Crystal, Functional, Remark, Result
interface between VZn₃ and AlGaSb₂(001), r2SCAN with HSE06 band edges, this method failed its lab check, Schottky barrier height for electrons 0.60 eV; Schottky barrier height for holes 0.25 eV
Ca₀.₆Al₀.₄O₁.₂ in contact with 1L MoTe₂, r2SCAN with hybrid band edges, a learned potential made the glass; this method failed its lab check, "conduction band offset (CBO, the insulator relative to the semiconductor) 2.699 eV; valence band offset (VBO, hole barrier) 1.922 eV"